DFT results

Crystal & Symmetry & Method & Cell volume [Å³] & Number of formula units Z & Volume per atom [Å³] \\
\hline
Cd2WC2 & Imm2 & GGA-PBEsol & 181.9 & 2 & 18.19 \\